| Compound | Functional | Remark | Refractive index at 1550 nm |
|---|---|---|---|
| amorphous Ge50Te39Se11 | r2SCAN with HSE06's shift | a learned potential made the glass | 4.555 |
| amorphous As9Ge12In20Te59 | r2SCAN with HSE06's shift | a learned potential made the glass | 3.972 |